{"compound": "orthorhombic Sr3InAlSn2", "space_group": "Imm2, No. 44", "method": "r2SCAN", "absorptive part of the interband relative permittivity at 0.5 eV": 4.2, "absorptive part of the interband relative permittivity at 0.75 eV": 5.0, "absorptive part of the interband relative permittivity at 1 eV": 12, "absorptive part of the interband relative permittivity at 1.25 eV": 10, "absorptive part of the interband relative permittivity at 1.5 eV": 11, "absorptive part of the interband relative permittivity at 2 eV": 16}
{"compound": "cubic Os2NbGa", "space_group": "Fm-3m, No. 225", "method": "r2SCAN", "theoretical density [g cm⁻³]": 15.10, "decomposition energy (negative if stable) [meV per atom]": -47, "cohesive energy per atom [eV per atom]": 6.69, "DOS at EF [per eV per atom]": 0.06}
{"compound": "monoclinic Sc4ZrNb5InC8", "space_group": "P2/m, No. 10", "method": "r2SCAN", "net magnetic moment μ [μB per atom]": 0.00}
{"compound": "ZnLi7", "space_group": "Fm-3m", "method": "BEEF-vdW", "bulk modulus B [GPa]": 22}
{"compound": "triclinic C14H11BrClNO", "space_group": "P-1, No. 2", "method": "r2SCAN+rVV10", "ΔE_hull [meV per atom]": 256, "cohesive energy per atom [eV per atom]": 5.05, "theoretical density [g cm⁻³]": 1.71}
{"compound": "monoclinic Si", "space_group": "C2/m, No. 12", "system": "neutral vacancy (site 2 of 3), 54 atoms per supercell, pure elements as reference", "method": "MACE-MPA-0 (machine-learned potential)", "energy of formation [eV]": 2.47}
{"compound": "hexagonal CaAl2P2", "space_group": "P6_3/mmc, No. 194", "method": "r2SCAN", "average partial charge on calcium by Bader partitioning [e]": 1.43, "average partial charge on phosphorus by Bader partitioning [e]": -2.21}
{"compound": "Li2ZnSiO4", "space_group": "Pmn21", "method": "r2SCAN", "ΔE_hull [meV per atom]": 0.0, "cohesive energy per atom [eV per atom]": 5.08, "theoretical density [g cm⁻³]": 3.54}
{"compound": "orthorhombic B4BiAsSb2", "space_group": "Amm2, No. 38", "system": "biaxially strained by -1.6% in the (001) plane", "method": "evGW0@r2SCAN", "absorption edge at α = 10 μm⁻¹ [eV]": 3.186, "R at 589 nm [%]": 30.98, "index of refraction n for 589 nm light": 3.510, "Im(ñ) at 589 nm": 0.040, "index of refraction n for 193 nm light": 2.287, "Im(ñ) at 193 nm": 3.324}
{"compound": "LaMg4Ag", "space_group": "P-62m", "method": "r2SCAN", "absorptive part of the interband relative permittivity at 0.5 eV": 69, "absorptive part of the interband relative permittivity at 0.75 eV": 55, "absorptive part of the interband relative permittivity at 1 eV": 40, "absorptive part of the interband relative permittivity at 1.25 eV": 30, "absorptive part of the interband relative permittivity at 1.5 eV": 27, "absorptive part of the interband relative permittivity at 2 eV": 16}
{"compound": "rhombohedral ScTiP2", "space_group": "R-3m, No. 166", "method": "r2SCAN", "absorptive part of the interband relative permittivity at 0.5 eV": 21, "absorptive part of the interband relative permittivity at 0.75 eV": 13, "absorptive part of the interband relative permittivity at 1 eV": 14, "absorptive part of the interband relative permittivity at 1.25 eV": 13, "absorptive part of the interband relative permittivity at 1.5 eV": 12, "absorptive part of the interband relative permittivity at 2 eV": 14}
{"compound": "rhombohedral La6WO12", "space_group": "R-3, No. 148", "system": "lanthanum self-interstitial", "method": "r2SCAN with HSE06 band edges", "remark": "further charges may be stable", "emission FWHM at room temperature for hole capture in charge state +2 [eV]": 0.67}
{"compound": "EuIn2P2", "space_group": "P63/mmc", "method": "r2SCAN+rVV10", "Eu 5d PDOS at EF (states/eV/Eu atom)": 0.074, "Eu 4f PDOS at EF (states/eV/Eu atom)": 0.029, "In 5s PDOS at EF (states/eV/In atom)": 0.005, "In 5p PDOS at EF (states/eV/In atom)": 0.004, "P 3p PDOS at EF (states/eV/P atom)": 0.016}
{"compound": "BeCu2Br3Cl", "space_group": "Cm", "method": "PBEsol", "polycrystalline longitudinal sound velocity [km s⁻¹]": 3.312, "transverse wave speed cT in a polycrystalline solid [km s⁻¹]": 1.751, "elastic-constant Debye temperature TD [K]": 207.8}
{"compound": "Sr2MgAu4In3", "space_group": "C222", "system": "Pt substituting for Au (site 1 of 3), 1 in 12", "method": "PBEsol", "density of states N(E) averaged over approximately EF ± 0.4 eV [states/eV per atom]": 0.481}
{"compound": "tetragonal ordered Ag3In0.8Ga0.2", "space_group": "P4/mmm, No. 123", "method": "r2SCAN", "Drude plasma energy ħΩ_p [eV]": 7.64, "root mean square (RMS) electron velocity on the Fermi surface [×10⁵ m/s]": 11.8, "ρλ [×10⁻¹⁶ Ω m²]": 10.5, "minimum plasma frequency [eV]": 7.22, "largest intraband plasma frequency [eV]": 7.85, "ρ × λ (best axis) [×10⁻¹⁶ Ω m²]": 9.96}
{"compound": "monoclinic Y4RhSnGe4", "space_group": "C2/m, No. 12", "method": "r2SCAN", "Vzz(Rh) [×10²¹ V/m²]": 3.76, "EFG asymmetry parameter η at the Rh site": 0.47}
{"compound": "tetragonal AgSn4Se5", "space_group": "I4/m, No. 87", "method": "HSE06", "theoretical band-gap energy [eV]": 0.00}
{"compound": "Mg6MnAs2", "space_group": "P-62m", "method": "PBEsol", "unit-cell parameter a [Å]": 7.163, "lattice parameter c [Å]": 3.985, "theoretical density [g cm⁻³]": 3.288, "mean NN distance [Å]": 2.766, "min. As–1NN distance [Å]": 2.706, "maximum distance from As to its first-shell neighbors [Å]": 2.955}
{"compound": "monoclinic Sr6Se5S", "space_group": "C2/m, No. 12", "system": "conduction electrons", "method": "r2SCAN+SOC", "Seebeck coefficient at 900 K and a carrier concentration of 1e+18 cm⁻³ [μV K⁻¹]": -633, "Seebeck coefficient at 900 K and a carrier concentration of 1e+19 cm⁻³ [μV K⁻¹]": -435, "Seebeck coefficient at 900 K and a carrier concentration of 1e+20 cm⁻³ [μV K⁻¹]": -241, "Seebeck coefficient at 900 K and a carrier concentration of 1e+21 cm⁻³ [μV K⁻¹]": -82}
{"compound": "hP12-WB2", "space_group": "P63/mmc", "method": "RPBE", "modulus of elasticity in shear (isotropic) [GPa]": 217, "E_iso [GPa]": 528, "orientation-averaged Poisson's ratio": 0.218, "C11 [GPa]": 575, "C12 [GPa]": 143, "C13 [GPa]": 182}
{"compound": "tetragonal Y2CuSb4", "space_group": "P-4m2, No. 115", "method": "r2SCAN+rVV10", "D(EF) with spin-orbit interaction [per eV per atom]": 0.32}
{"compound": "rhombohedral SrCaTeSe", "space_group": "R3m, No. 160", "system": "lithium substituting for calcium", "method": "r2SCAN+rVV10 with HSE06 band edges", "remark": "further charges may be stable", "unpaired-electron count n_unp at a net charge of 0": 1, "unpaired-electron count n_unp at a net charge of -1": 0.00}
{"compound": "cubic LiF(100) grown on orthorhombic BaTiO3(100)", "method": "r2SCAN+rVV10 with HSE06 band edges", "ΔEv (film relative to the substrate) [eV]": -2.53, "ΔEc (film relative to the substrate) [eV]": 5.81}
{"compound": "monoclinic ZrNi3P2", "space_group": "C2/m, No. 12", "method": "r2SCAN", "Ni–P nearest-neighbor distance [Å]": 2.14, "Zr–P nearest-neighbor distance [Å]": 2.74, "Zr–Ni nearest-neighbor distance [Å]": 2.75}
{"compound": "cubic NaI(100) grown on triclinic Ca2V2O7(101)", "method": "r2SCAN+rVV10 with HSE06 band edges", "ΔEv (film relative to the substrate) [eV]": 1.70, "ΔEc (film relative to the substrate) [eV]": 1.65}
{"compound": "Ti0.75V2.25O5", "space_group": "P-1, No. 2", "system": "random solid solution", "method": "r2SCAN+U", "remark": "The cell didn't keep the structure that is given, since the atoms of one kind of site moved 0.08 Å together, so its values are those of a distorted form", "mean abs. μ_spin in V spheres [μ_B]": 1.43, "mean abs. μ_spin in Ti spheres [μ_B]": 0.08}
{"compound": "orthorhombic Sc6Co5Ru", "space_group": "Immm, No. 71", "method": "r2SCAN", "shear modulus of elasticity [GPa]": 67.8, "modulus of elasticity in tension [GPa]": 167, "Poisson ratio": 0.23, "theoretical density [g cm⁻³]": 5.89, "hydrostatic bulk modulus [GPa]": 105, "A^U": 0.09}
{"compound": "rhombohedral Li3Ce3NpS8", "space_group": "R-3m, No. 166", "method": "r2SCAN", "volume per atom [A^3/atom]": 23.9}
{"compound": "tetragonal YCoSiN", "space_group": "P4/nmm, No. 129", "method": "r2SCAN", "average partial charge on yttrium by Bader partitioning [e]": 1.96, "average partial charge on cobalt by Bader partitioning [e]": -0.75, "average partial charge on silicon by Bader partitioning [e]": 0.95, "average partial charge on nitrogen by Bader partitioning [e]": -2.16}
{"compound": "Ho3WB7", "space_group": "Cmcm", "method": "r2SCAN", "absorption cross section per unit volume of a small sphere in water from 400 to 700 nm [μm²/μm³]": 13, "absorption cross section per unit volume of a small sphere in water from 700 to 1350 nm [μm²/μm³]": 6.5}
{"compound": "cubic YScAg2", "space_group": "Fm-3m, No. 225", "method": "r2SCAN", "volume per atom [A^3/atom]": 21.9}